Crystal & Symmetry & Case & Theory & Remark & Result \\
\hline
Ca$_4$TiN$_4$ & #2 & - & DFT-r2SCAN & - & position of the strongest Raman peak 87 cm-1; area % of the strongest Raman peak 13; differential Raman cross section per unit volume of the strongest line 150 ×10⁻⁹ per cm per sr; Raman efficiency summed over all modes 1200 ×10⁻⁹ per cm per sr; average electronic contribution to the dielectric constant 5.65 \\
Ba8AgZn7(CO3)8F16 & P-6 & - & DFT-r2SCAN & - & atomic volume 12.6 Å3/atom \\
BaSiN$_2$ & #64 & - & derived from AMSET without the carriers' screening of phonons (r²SCAN's bands fitted to HSE06's, with spin-orbit coupling), and from the phonons' Boltzmann equation (r²SCAN+rVV10) & - & p-type zT_max at 600 K with κ$_{lat}$ extrapolated from 300 K 0.052 \\
RbNaZrS$_3$ & #15 & - & r²SCAN+rVV10 & - & absolute value of eQV_zz/h at the sodium nucleus 0.727 MHz; maximum sodium nuclear quadrupole resonance (NQR) frequency 0.389 MHz; electric field gradient (EFG) V$_{zz}$ at zirconium nuclei -2.70 ×10²¹ V/m²; EFG asymmetry (Zr) 0.97; absolute value of eQV_zz/h at the zirconium nucleus 11.5 MHz; maximum zirconium nuclear quadrupole resonance (NQR) frequency 3.06 MHz \\
La$_3$Rh$_9$P$_2$ & #164 & - & DFT-r2SCAN & metallic, and in good metals electrons carry most of the heat & K/G 4.34; compressional wave velocity 4.70 km/s; speed of sound (transverse waves) 1.97 km/s; Debye sound velocity v$_D$ 2.23 km/s; θ$_D$ 257 K; minimum lattice thermal conductivity κ$_{min}$ 0.72 W m⁻¹ K⁻¹ \\
GaRh$_5$S$_8$ & #216 & - & DFT-HSE06 & - & largest sphere-integrated Rh moment magnitude 1.04 μB \\
Zr$_2$TiSi$_2$ & #127 & - & DFT-r2SCAN & - & shear modulus G 99 GPa; Young's modulus 241 GPa \\
Hf$_2$S(11$\bar{2}$0) & #194 & t$_{film}$ = 6.7 Å & DFT-PBEsol & - & work function φ 3.52 eV \\
FrLa2AgS4 & Cmcm & - & r²SCAN+rVV10 & - & hole mass along the a-axis 0.99 m₀; c-axis hole effective mass 2.9 m₀; hole mass along the b-axis 3.1 m₀ \\
K$_4$ScPu$_3$Te$_8$ & #166 & - & r²SCAN+rVV10 & - & ΔE to next VB (same spin) 0.00 eV; energy distance to the opposite-spin VBM 0.47 eV \\
Na2LiHgF6 (sodium lithium mercury fluoride) & P1, No. 1 & - & DFT-r2SCAN & - & mean Bader charge on sodium atoms 0.91 e; mean Bader charge on lithium atoms 0.92 e; mean Bader charge on mercury atoms 1.57 e; mean Bader charge on fluorine atoms -0.72 e \\
Cu$_4$NiSi$_2$S$_7$ & #5 & - & DFT-r2SCAN & - & magnetization M 0.14 μB per atom \\
Sc$_5$As$_4$P & #87 & - & DFT-r2SCAN & - & Sc 3d projected DOS at the Fermi level (states/eV per Sc atom) 0.13; As 4s projected DOS at the Fermi level (states/eV per As atom) 0.00; As 4p projected DOS at the Fermi level (states/eV per As atom) 0.077; P 3p projected DOS at the Fermi level (states/eV per P atom) 0.063 \\
C$_{14}$H$_4$S$_{12}$ & #2 & (010) biaxial strain, ε = +1.2% & r²SCAN+D3(BJ)-ATM & - & hole eff. mass (directional harmonic avg.) 1.514 m₀; strain energy E$_s$ 0.867 meV per atom; average in-plane stress (tensile positive) 0.381 GPa \\
NaHgF$_4$ & #12 & - & r²SCAN shifted to the HSE06 gap & - & n$_b$(589 nm) 1.53; real part of the refractive index for E ∥ a at 589 nm 2.04; refractive index at 589 nm normal to the ab plane 2.28 \\
CsLiSe & P4/nmm & - & r²SCAN+rVV10 & - & calculated smallest direct gap 2.69 eV \\